AMSET without the carriers' screening of phonons (r2SCAN's bands fitted to HSE06's, with spin-orbit coupling) run on monoclinic Cd2Sn2AsP3 (C2, #5) finished: Seebeck coefficient calculated with AMSET at 900 K and an electron concentration of 10¹⁹ cm⁻³ = -148 μV K⁻¹, polar optical phonon scattering rate of electrons in the pure crystal at 900 K = 28.2 per ps